crystal & symmetry & system & theory & remark & electron work function [eV] & experiment \\
\hline
VCo2Si3 & R3m & (11-20) surface, 7.5 Å film & r2SCAN-L & - & 4.66 & - \\
Ru2B3 & P63/mmc & (10-12) surface & r2SCAN meta-GGA & - & 4.87 & - \\
Sr3Ag4In4 & Immm & (001) surface, ending in Ag over 2 In & r2SCAN meta-GGA & - & 3.88 & - \\
B2 AuZn & Pm-3m & (100)-oriented surface, terminated by half a plane of Au, with Zn beneath & r2SCAN meta-GGA & - & 4.65 & - \\
Cu$_7$Al$_6$ & R-3m & (10-11)-oriented surface, 4.1 Å thin film & r2SCAN meta-GGA & - & 4.43 & - \\
Ir$_2$Al$_8$Ge & C2/m & (010)-oriented surface, 14.2 Å thin film & rev-vdW-DF2 & - & 4.43 & - \\
Lu$_2$Hf$_4$Ga$_3$C$_3$ & Cmcm & (310)-oriented surface & r2SCAN meta-GGA & - & 3.76 & - \\
CaCu$_2$Sn$_2$ & C2/m & (100)-oriented surface, terminated by half a plane of Ca, with Sn beneath & r2SCAN meta-GGA & - & 2.53 & - \\
PrNi$_2$In & Pmma & (100)-oriented surface, terminated by half a plane of Ni, with PrNiIn beneath & r2SCAN meta-GGA & - & 3.64 & - \\
ZrTi$_2$N & Cmmm & (041)-oriented surface & r2SCAN meta-GGA & - & 2.85 & - \\
ErCu2Si2 & I4/mmm & (001) surface, ending in Er over Si & r2SCAN meta-GGA & - & 2.37 & - \\
La$_2$SbO$_2$ & I4/mmm & (101)-oriented surface, 11.5 Å thin film & r2SCAN+SOC & doubtful: the cells may differ in a second way, such as a distortion that only some of them made, so their differences needn't come from the stated change & 1.95 & - \\
Nb$_2$Co$_7$ & Fmmm & (111)-oriented surface, terminated by 4 Co, with Co beneath & r2SCAN meta-GGA & - & 4.64 & - \\
VH$_2$ & I4/mmm & (100)-oriented surface, VH$_2$-terminated, with VH$_2$ beneath & r2SCAN meta-GGA & - & 3.16 & - \\
monoclinic MoO$_2$ & P2$_1$/c & (010)-oriented surface & r2SCAN meta-GGA & - & 5.46 & MoO2 (P21/c): work function = 5.9 eV (photoemission spectroscopy) \\
Ba$_6$Ga$_5$O & R-3c & (10-14)-oriented surface, terminated by half a plane of Ba, with Ba beneath & r2SCAN meta-GGA & - & 2.27 & - \\
Ho$_2$Ni$_3$Si$_5$ & Ibam & (121)-oriented surface, ISPIN = 1 & r2SCAN meta-GGA & - & 3.31 & - \\
Nb$_2$NiSi$_2$ & Immm & (011)-oriented surface, ISPIN = 1 & r2SCAN meta-GGA & - & 4.43 & - \\
La$_5$Ag$_3$ & P4/mmm & (110)-oriented surface & r2SCAN meta-GGA & - & 2.87 & - \\
Fe$_7$Co$_4$Ga & P-1 & (20-1)-oriented surface & r2SCAN meta-GGA & - & 4.86 & - \\
Sc$_2$HfP$_3$ & C2/m & (010)-oriented surface, ScHfP$_2$-terminated, with ScHfP$_2$ beneath & r2SCAN meta-GGA & - & 3.83 & - \\
UNi2Ge2 & I4/mmm & (101) surface, ending in Ni over Ge & r2SCAN meta-GGA & - & 4.72 & - \\
L12 Fe$_3$Ga & - & (111)-oriented surface & r2SCAN meta-GGA & - & 4.74 & - \\
Co4ZnGa3 & R-3m & (11-20) surface, 10.0 Å film & SG4 & - & 4.80 & - \\